DFT results

Sc2CoAl (P4/mmm) by LDA → cell volume (4 atoms) 64.69 Å³, volume per atom 16.17 Å³
NiAgCu2 intermetallic (P2/m) by GGA-PBEsol → cell volume 49.81 Å³, number of formula units Z 1, volume per atom 12.45 Å³